Simulation summary

- In$_2$Se$_3$ in Cc, no. 9: derived from AMSET without the carriers' screening of phonons (r2SCAN's bands fitted to HSE06's, with spin-orbit coupling), and from the phonons' Boltzmann equation (r2SCAN+rVV10) figure of merit zT at 600 K and optimal hole doping, with κ$_l$ scaled from its 300 K value 0.176
- Tl$_2$Ra$_3$O$_6$ in I4/mmm, no. 139: r2SCAN meta-GGA d$_{NN}$(Tl–O) 2.17 Å, d$_{NN}$(Ra–O) 2.64 Å
- Rb$_3$NaTh$_2$S$_6$ in C2/m, no. 12, at 300 K: r2SCAN+rVV10 force from third-order IFCs as % of that from second-order IFCs at classical thermal displacements 21, 100 × τ$_{4ph}$⁻¹/τ$_{total}$⁻¹ for heat-carrying modes 9, 100 × κ$_C$/(κ$_P$ + κ$_C$) 7
- Cu$_4$Mo$_5$O$_{17}$ in P$\bar{1}$, no. 2: r2SCAN+U density ρ 5.26 g cm⁻³, energy above the convex hull of competing phases 16 meV atom⁻¹